We ran r2SCAN on NbMo2Ge6 [C222] and found that its volume-specific absorption cross-section σ_abs/V of a small sphere in H₂O (400–700 nm) is 7.5 μm²/μm³ and its volume-specific absorption cross-section σ_abs/V of a small sphere in H₂O (700–1350 nm) is 2.4 μm²/μm³. We ran HSE06 on orthorhombic BaCa2Sn [#63] (+1.6% equibiaxial strain in (001)) and found that its calculated energy band gap is 0.0 eV. We ran r2SCAN on orthorhombic barium tetraborate [#31] and found that its energy spacing of the two uppermost valence bands is 0.00 eV. We ran r2SCAN on hexagonal YScZn [#194] and found that its formation energy per atom is -0.2 eV per atom.